{"compound": "cubic Ba2GaTaO6", "space_group": "Fm-3m", "method": "DFT (r2SCAN)", "√⟨u²⟩ per Cartesian component for Ba at 298 K [Å]": 0.069, "√⟨u²⟩ per Cartesian component for Ga at 298 K [Å]": 0.062, "√⟨u²⟩ per Cartesian component for Ta at 298 K [Å]": 0.052, "√⟨u²⟩ per Cartesian component for O at 298 K [Å]": 0.075}
{"compound": "Ca2MgBi2", "space_group": "Cmc21", "method": "r²SCAN+rVV10", "√⟨u²⟩ per Cartesian component for Ca at 298 K [Å]": 0.141, "√⟨u²⟩ per Cartesian component for Mg at 298 K [Å]": 0.124, "√⟨u²⟩ per Cartesian component for Bi at 298 K [Å]": 0.122}
{"compound": "trigonal NiAs2O6", "space_group": "P-31m", "method": "r²SCAN+U", "√⟨u²⟩ per Cartesian component for Ni at 298 K [Å]": 0.066, "√⟨u²⟩ per Cartesian component for As at 298 K [Å]": 0.053, "√⟨u²⟩ per Cartesian component for O at 298 K [Å]": 0.065}
{"compound": "rhombohedral Sr3Bi2Se6", "space_group": "R-3m", "method": "r²SCAN+rVV10", "√⟨u²⟩ per Cartesian component for Sr at 298 K [Å]": 0.096, "√⟨u²⟩ per Cartesian component for Bi at 298 K [Å]": 0.117, "√⟨u²⟩ per Cartesian component for Se at 298 K [Å]": 0.101}